DFT results

Task: estimate the PBEsol+DMFT result for Ga substituting for Al (GaAl) in L21 TiCo2Al (1 of 8 replaced).
Answer: long-time d-shell moment in the paramagnet (maximum over sites) 0.363 Bohr magnetons and maximum equal-time d-shell moment 1.581 Bohr magnetons